| Formula | Space group | Method | Result |
|---|---|---|---|
| K₂LiEuCl₆ | Fm3̄m, cubic | r2SCAN+rVV10 shifted to the HSE06 gap | optical absorption coefficient for vertical transitions at a wavelength of 589 nm 0.00 per μm; photovoltaic efficiency limit of a 0.5 μm film from direct optical transitions 11.4 % |
| LiGdNiPb | F4̄3m, cubic | r2SCAN shifted to the HSE06 gap | optical absorption coefficient for vertical transitions at a wavelength of 589 nm 55 per μm; photovoltaic efficiency limit of a 0.5 μm film from direct optical transitions 7.3 % |
| Ba₂CdPoO₆ | Fm3̄m, cubic | r2SCAN shifted to the HSE06 gap + spin-orbit coupling | optical absorption coefficient for vertical transitions at a wavelength of 589 nm 6.3 per μm; photovoltaic efficiency limit of a 0.5 μm film from direct optical transitions 16.6 % |
| Cs₂NaNbF₆ | Fm3̄m, cubic | r2SCAN shifted to the HSE06 gap | optical absorption coefficient for vertical transitions at a wavelength of 589 nm 0.00 per μm; photovoltaic efficiency limit of a 0.5 μm film from direct optical transitions 0.0 % |
| Ba₄P₂S | Fd3̄m, cubic | r2SCAN+rVV10 shifted to the HSE06 gap | optical absorption coefficient for vertical transitions at a wavelength of 589 nm 0.54 per μm; photovoltaic efficiency limit of a 0.5 μm film from direct optical transitions 18.1 % |
| YUF6 | Fm-3m | r2SCAN+U shifted to the HSE06 gap | optical absorption coefficient for vertical transitions at a wavelength of 589 nm 0.00 per μm; photovoltaic efficiency limit of a 0.5 μm film from direct optical transitions 0.7 % |
| NaCu3TiSe4 | P-43m | r2SCAN shifted to the HSE06 gap | optical absorption coefficient for vertical transitions at a wavelength of 589 nm 0.00 per μm; photovoltaic efficiency limit of a 0.5 μm film from direct optical transitions 5.1 % |
| antifluorite lithium polonide | - | r2SCAN shifted to the HSE06 gap + spin-orbit coupling | optical absorption coefficient for vertical transitions at a wavelength of 589 nm 1.7 per μm; photovoltaic efficiency limit of a 0.5 μm film from direct optical transitions 21.0 % |
| NaCl-type thallium(I) iodide | - | r2SCAN shifted to the HSE06 gap + spin-orbit coupling | optical absorption coefficient for vertical transitions at a wavelength of 589 nm 0.00 per μm; photovoltaic efficiency limit of a 0.5 μm film from direct optical transitions 17.3 % |
| Cs₄CaSn₃Br₁₂ | Im3̄m, cubic | r2SCAN shifted to the HSE06 gap + spin-orbit coupling | optical absorption coefficient for vertical transitions at a wavelength of 589 nm 4.5 per μm; photovoltaic efficiency limit of a 0.5 μm film from direct optical transitions 25.6 % |
| Y₄C₃ | I4̄3d, cubic | r2SCAN shifted to the HSE06 gap | optical absorption coefficient for vertical transitions at a wavelength of 589 nm 15 per μm; photovoltaic efficiency limit of a 0.5 μm film from direct optical transitions 33.0 % |
| YTa₆Cl₁₈ | R3̄, rhombohedral | r2SCAN+rVV10 shifted to the HSE06 gap | optical absorption coefficient for vertical transitions at a wavelength of 589 nm 1.3 per μm |